Within DFT-r2SCAN, MgRh6B5 [C2/m] is found to have a nearest neighbours (B–B) of 1.79 Å, a nearest neighbours (Rh–B) of 2.03 Å and a nearest neighbours (Mg–B) of 2.57 Å.